Computed values

Compound; Method; Ev(BaSiO₃) - Ev(CsPbCl₃) [eV]
P2₁2₁2₁ BaSiO₃(001) grown on Pm-3m CsPbCl₃(100); r²SCAN+rVV10 with HSE06 band edges; -2.26